First-principles data

With r2SCAN, we obtain for monoclinic NaCd₂GaSe₃S (#8) a unit-cell volume of 429.3 Å³, a number of formula units Z of 2 and a volume per atom of 26.83 Å³.
Calculations on CdHg4Se2S3 (C2) with BEEF-vdW yield a unit-cell volume of 583.4 Å³ and a number of formula units Z of 2.
With PBEsol, we obtain for tetragonal MgMnAu₄Zn₂ (#123) a unit-cell volume (8 atoms) of 126.3 Å³ and a volume per atom of 15.79 Å³.
Calculations on tetragonal Cs₂HgI₄ (#139) with r2SCAN yield a unit-cell volume (14 atoms) of 694.5 Å³.
With PBE, we obtain for NaBaHfBiO6 (P42/mmc) a unit-cell volume (20 atoms) of 293.4 Å³.
With r2SCAN, we obtain for inverse perovskite LiBaH₃ a unit-cell volume of 63.95 Å³, a number of formula units Z of 1 and a volume per atom of 12.79 Å³.
Calculations on orthorhombic ordered In₀.₇₅Ga₀.₂₅As₀.₅P₀.₅ (#25) with PBEsol yield a unit-cell volume of 202.4 Å³, a number of atoms in the cell of 8 and a volume per atom of 25.29 Å³.
With r2SCAN, we obtain for monoclinic SrMg₃Pt (#11) a unit-cell volume of 247.0 Å³ and a number of atoms in the cell of 10.
With HSE06, we obtain for monoclinic CrV₂SbO₈ (#12) a unit-cell volume (24 atoms) of 244.6 Å³.
With HSE06, we obtain for rhombohedral Be₅Se₃F₁₀ (#148) a unit-cell volume (hexagonal axes) of 1689 Å³ and a number of formula units Z of 6.
With r²SCAN+D3(BJ), we obtain for monoclinic LaYLuF₃Br₆ (#8) a unit-cell volume of 703.0 Å³ and a number of formula units Z of 2.
With r2SCAN, we obtain for Sb6WO12 (R-3) (remark: doubtful: two programs disagree under PBEsol) a unit-cell volume (hexagonal axes, Z = 3) of 943.5 Å³ and a volume per atom of 16.55 Å³.
Calculations on orthorhombic BiO(IO₃) (#29) with r²SCAN+D4 yield a unit-cell volume (Z = 4) of 355.7 Å³ and a volume per atom of 14.82 Å³.
With r2SCAN, we obtain for orthorhombic Zr₃RhS (#63) a unit-cell volume of 392.0 Å³ and a number of formula units Z of 4.
Calculations on TlTbCdCl6 (P-31c) with r²SCAN+rVV10 yield a unit-cell volume of 545.9 Å³, a number of atoms in the cell of 18 and a volume per atom of 30.33 Å³.
With r²SCAN+rVV10, we obtain for rhombohedral Ba₂IrZn (#160) a unit-cell volume (hexagonal axes, Z = 3) of 432.4 Å³.
Calculations on cubic ScTaFe₂ (#225) with r2SCAN yield a unit-cell volume (Z = 4) of 227.7 Å³.
Calculations on orthorhombic Zr₃AlN (#63) with SevenNet-0 (machine-learned potential) yield a unit-cell volume (Z = 4) of 353.2 Å³ and a volume per atom of 17.66 Å³.
With r2SCAN, we obtain for rhombohedral Ca₃Ni₂Pd₆Pt (#166) a unit-cell volume (hexagonal axes, 36 atoms) of 632.2 Å³.
With TPSS, we obtain for tetragonal SrIrSi (#129) a unit-cell volume of 143.8 Å³ and a number of atoms in the cell of 6.
With HSE06, we obtain for orthorhombic Ga₁₂Sn₃Sb₆TeS₂ (#42) a unit-cell volume of 2673 Å³, a number of formula units Z of 4 and a volume per atom of 27.85 Å³.
With r²SCAN+rVV10, we obtain for tetragonal Zr₅Te₄ (#87) a unit-cell volume (Z = 2) of 450.9 Å³.
With r2SCAN, we obtain for Ba2BiO4 (I4/mmm) a unit-cell volume of 256.9 Å³ and a number of atoms in the cell of 14.
Calculations on rhombohedral RbNbO₃ (#160) with MACE-MPA-0 (machine-learned potential) yield a unit-cell volume (hexagonal axes, Z = 3) of 216.5 Å³.
With HSE06, we obtain for orthorhombic Ge₁₁Si₆ (#44) a unit-cell volume of 1708 Å³ and a number of atoms in the cell of 68.
Calculations on monoclinic HfZrS₂Te₂ (#6) with PBE+D3(BJ) yield a unit-cell volume of 151.3 Å³ and a number of formula units Z of 1.
With HSE06, we obtain for cubic BNbO₄ (#216) a unit-cell volume (Z = 4) of 433.4 Å³.
Calculations on tetragonal Ta₃MnRh₄ (#139) with r2SCAN yield a unit-cell volume (Z = 2) of 243.3 Å³ and a volume per atom of 15.21 Å³.
With r2SCAN, we obtain for rhombohedral CsMo₆Te₇ (#148) a unit-cell volume (hexagonal axes, 84 atoms) of 2431 Å³ and a volume per atom of 28.94 Å³.
With r²SCAN+D4, we obtain for orthorhombic LiScSe₂ (#74) a unit-cell volume of 640.3 Å³, a number of formula units Z of 8 and a volume per atom of 20.01 Å³.
With LDA, we obtain for tetragonal MgScZr₂ (#99) a unit-cell volume (4 atoms) of 87.22 Å³.
Calculations on rhombohedral CdTlSbS (#160) with MACE-MPA-0 (machine-learned potential) yield a unit-cell volume (hexagonal axes) of 389.7 Å³, a number of formula units Z of 3 and a volume per atom of 32.47 Å³.